According to r2SCAN with HSE06 band edges, In at the Cd position (In_Cd) in CdSiAsP (I2_12_12_1, #24) (growth conditions most conducive to defect formation) has a defect formation energy at the valence band maximum (q = +1) of -0.56 eV, a defect formation energy at the valence band maximum (q = 0) of 1.27 eV and a defect formation energy at the valence band maximum (q = -1) of 3.42 eV.

According to PBEsol, diplatinum silicide (P6_3/mmc, #194) has an electronic density of states near the Fermi level (within about 0.2 eV) of 0.406 states/eV per atom.

At the r2SCAN+U shifted to the HSE06 gap level, CdUMoO6 (P42nm) shows a long-wavelength index of refraction of 2.45, an electronic contribution to the dielectric constant of 5.99, a refractive index n (λ = 589 nm) of 2.94, a birefringence Δn at long wavelengths of 0.126, a refractive-index anisotropy at 589 nm of 0.050 and an energy at which direct absorption first reaches 1 per micrometre of 1.90 eV.

According to PBEsol, InAu4Sb3 (Cmmm, #65) (+1.5% (010) biaxial strain) has a V/N of 23 Å^3/atom.

According to r2SCAN, Ga2Rh2Sr (P4/nmm, #129) has a spectral width of the indefinite-permittivity range of 0.00 eV and a ⟨ε_2^inter⟩ (800–2500 nm) of 41.

At the r2SCAN level, the Ge_Rh + Rh_Ge antisite pair in Rh4La3Ge4 (Immm, #71) (charge: 0) shows an antisite pair formation energy (nearby sites) of 0.91 eV.

According to LDA, CrIr3 (Pm-3m) has a magnetic moment of 0.3 μ_B/atom.

At the r2SCAN level, RuLuCa2O6 (P2_1/c, #14) (remark: without LO-TO splitting) shows a highest Γ-point phonon frequency of 742 cm-1.

At the HSE06 level, PaTl2Br4F2 (C2/m, #12) shows a theoretical minimum vertical gap between the valence and conduction bands of 2.88 eV.

At the r2SCANh level, Si4C3 (I2_13, #199) shows a theoretical minimum vertical gap between the valence and conduction bands of 2.99 eV, a density of 2.98 g/cm3 and an energy above the convex hull of competing phases of 341 meV/atom.

At the evGW@r2SCAN level, tetragonal calcium titanate (+2.4% [100] uniaxial strain) shows a theoretical band-gap energy of 4.8 eV. In the lab, unstrained CaTiO3 (Pnma) shows a band gap of 3.6 eV (approximate).

At the DD-RSH-CAM level, a N vacancy (V_N) in Cd(CH4N2S)2(SCN)2·2H2O (P-1, #2) shows a (2−/3−) level relative to the valence band maximum of 4.80 eV and a (2−/3−) level's depth below the conduction band minimum of 1.66 eV.